DFT results

r2SCAN gives HgAl4O7 (C2/c) a unit cell volume of 597.1 Å³ and a number of atoms in the cell of 48.
PBEsol gives AuSn (P6/mmm) a conventional cell volume of 142.0 Å³, a number of atoms in the cell of 6 and a volume per atom of 23.67 Å³.
PET-OMat-S (machine-learned potential) gives LaAu2PdGa2 (P-3m1) a unit cell volume of 121.1 Å³, a number of formula units Z of 1 and a volume per atom of 20.18 Å³.
PBEsol gives CrO (P42/mmc) (remark: not the ground state) a conventional cell volume (4 atoms) of 44.82 Å³.